DFT results

| formula | symmetry | method | result |
|---|---|---|---|
| CaSnI4 | C2/m, No. 12 | vdW-DF-cx | cell volume 481.4 Å³; number of atoms in the cell 12; volume per atom 40.12 Å³ |
| cesium hafnium chloride | Fm-3m, No. 225 | r2SCAN meta-GGA | unit-cell volume (Z = 4) 1154 Å³ |